First-principles data

Compound & Symmetry & System & Functional & Remark & Result \\
\hline
Ta5Si0.75Ge2.25 & I4/mcm & random alloy & r²SCAN & - & average Ta–Si nearest-neighbor distance 2.68 angstrom; average Ta–Ge nearest-neighbor distance 2.71 angstrom; average Si–Ge nearest-neighbor distance 2.48 angstrom; mean nearest-neighbour Ge–Ge distance 2.53 angstrom \\
orthorhombic SrFe2OS2 & Pmmn, no. 59 & absolute temperature 300 K & r²SCAN & - & lattice thermal conductivity 4.4 W/(m·K); isotopically pure lattice thermal conductivity 4.4 W/(m·K); κ_lat (grain size 100 nm) 2.9 W/(m·K); lattice heat diffusivity 2.2 mm²/s; CV/V 1.96 MJ/(m³ K); anharmonic linewidth/frequency (heat-capacity-weighted, %) 2.0 \\
Ca2Pd2Cu & C2/c & - & r²SCAN & - & L* value 75; a* (CIELAB colour) 4; CIELAB b* (+ yellow, − blue) 2; C* (CIELAB color) 5 \\
bilayer with PtSeS on top of Cu2WS4 & - & - & r²SCAN+rVV10 & - & interlayer binding energy 13.4 meV/Å²; vdW gap width 3.15 angstrom; interfacial dipole step ΔV 0.105 eV \\
tetragonal Cu2ZnI4 & I-42m, no. 121 & - & GFN1-xTB (tight binding) & - & volume 32.8 Å3/atom \\
InSe on ZrSe2 & - & - & HSE06 with r²SCAN's spin-orbit shift & - & calculated band gap of ZrSe2 1.075 eV; calculated band gap of InSe 2.388 eV \\
Pt2Sn3 & P63/mmc & - & r²SCAN & - & average on-site harmonic force constant for platinum 128 N/m; average on-site harmonic force constant for tin 124 N/m \\
SrY3V4O16 & P-4m2 & - & r²SCAN & - & ΔEf -3.08 eV/atom \\
hexagonal YbCdGe & P-62m, no. 189 & - & r²SCAN & - & electron occupation of the 4s subshell per germanium atom 1.4; Ge 4s-band center vs. EF (occupied states) -8.94 eV; electron occupation of the 4p subshell per germanium atom 3.4; Ge 4p-band center vs. EF (occupied states) -2.78 eV \\
CaMg2Bi2 & P-3m1 & - & r²SCAN and r²SCAN+rVV10 & - & εs 16.7 \\
Sr3Pt8Ge & R3m & - & r²SCAN & - & plasma energy 3.34 eV; square root of the mean-square Fermi velocity 3.88 ×10⁵ m/s; ρλ 18.4 ×10⁻¹⁶ Ω m²; min. plasma freq. 3.26 eV; ωp,max 3.37 eV; product of resistivity and electron mean free path along the most favourable axis 18.3 ×10⁻¹⁶ Ω m² \\
cubic MgIn2VF6 & Fm-3m, no. 225 & - & r²SCAN+U & - & phonon cut-off frequency ν_max 483 cm⁻¹; highest long-wavelength LO phonon frequency ωLO 478 cm⁻¹; phonon band center 206 cm⁻¹; Debye temperature from the mean phonon frequency 396 K; maximum phonon gap 18 cm⁻¹; vibrational zero-point energy 38.4 meV/atom \\
monoclinic ZnTi(BO3)2 & P21/c, no. 14 & - & r²SCAN & - & effective mass of electrons 9.30 m_0 \\
orthorhombic ScSi(111) on 4H SiC(11-20) & - & - & r²SCAN+rVV10 & - & shortest film–substrate distance 1.94 angstrom; interface dipole barrier -0.99 eV \\
tetragonal Sr2CdNBi & P4/mmm, no. 123 & - & r²SCAN & - & DOS within ~0.4 eV of EF 0.164 states/eV per atom \\
Y4Cu2AuSb8 & P-4m2 & - & r²SCAN+rVV10, with independent particles & - & optical constant k of the film at 365 nm 2.93; film n at 365 nm 2.48 \\
orthorhombic La3SnO & Cmmm, no. 65 & - & r²SCAN+rVV10 & - & reflectance at 450 nm 46 %; reflectance at 550 nm 50 %; reflectance at 633 nm 51 %; reflectance at 650 nm 51 % \\
Y3Rh4Sn4 & Immm & 119Sn Mössbauer spectrum & r²SCAN & - & average isomer shift relative to CaSnO3 or SnO2 1.72 mm/s \\
VMn2 & C2/m & - & r²SCAN+rVV10 & doubtful & total magnetic moment per atom 1.36 Bohr magnetons per atom \\
orthorhombic Cu2SnSeS2 & Cmc21, no. 36 & absolute temperature 300 K & r²SCAN & - & median heat-carrier MFP 140 nm; v_median of heat-carrying phonons 2.1 km s⁻¹; κ-weighted median phonon relaxation time 60 ps \\
tetragonal RuPd3Al4 & P4/mmm, no. 123 & - & r²SCAN & - & ε″ (interband, 3 eV) 6.8; ε″ (interband, 5 eV) 5.7 \\
Pb4CdS4Se & R3m & - & GGA-PBEsol & - & calculated bandgap 0.35 eV \\
cubic NaCl(100) on orthorhombic Ca2SnO4(010), lattice match 2 & - & - & r²SCAN+rVV10 & - & work of separation 0.610 J/m²; shortest film–substrate distance 2.24 angstrom; interface dipole barrier 0.655 eV \\
Si2Te3 & P6122 & - & AMSET without the carriers' screening of phonons (r²SCAN's bands fitted to HSE06's, with spin-orbit coupling) & - & AMSET-predicted Seebeck coefficient α at 900 K for 10¹⁹ cm⁻³ electron doping -500 μV K⁻¹ \\